First-principles data

VLa<sub>4</sub>OSe<sub>6</sub> (space group P6<sub>3</sub>mc, no. 186) | r²SCAN | E_above_hull: 0.0 meV atom⁻¹ | E<sub>coh</sub>: 5.56 eV per atom | mass per unit volume: 6.20 g cm⁻³
PoS (space group P1, no. 1) | r2SCAN+rVV10 | E_above_hull: 7 meV atom⁻¹ | E<sub>coh</sub>: 2.77 eV per atom | mass per unit volume: 6.90 g cm⁻³ | E<sub>form</sub> (SOC): 0.006 eV per atom